Simulation summary

| Crystal | Space group | Case | Method | Remark | Result |
|---|---|---|---|---|---|
| (1 3 0) AlHf<sub>3</sub>N surface | Cmcm, No. 63 | - | DFT-r2SCAN | on (130), with the saddle 0.70 eV below the gas | barrier to splitting gaseous H2O in r2SCAN 0.00 eV |
| CaIn5Bi2 | Pbam | - | r2SCAN+rVV10 | - | interband ε2 (0.5 eV) 157; interband ε2 (0.75 eV) 118; interband ε2 (1 eV) 78; interband ε2 (1.25 eV) 54; interband ε2 (1.5 eV) 44; interband ε2 (2 eV) 27 |
| InRuNi<sub>2</sub>C | P4/mmm, No. 123 | - | DFT-r2SCAN | - | mean Bader basin volume (Ni) 11.1 Å³; mean Bader basin volume (Ru) 15.0 Å³; mean Bader basin volume (In) 15.3 Å³; mean Bader basin volume (C) 8.1 Å³ |
| NaNdS2 | R-3m | electrons | r2SCAN with spin–orbit coupling | - | Seebeck coefficient at 600 K (doping 1e+18 per cm³) -622 μV/K; Seebeck coefficient at 600 K (doping 1e+19 per cm³) -425 μV/K; Seebeck coefficient at 600 K (doping 1e+20 per cm³) -233 μV/K; Seebeck coefficient at 600 K (doping 1e+21 per cm³) -82 μV/K |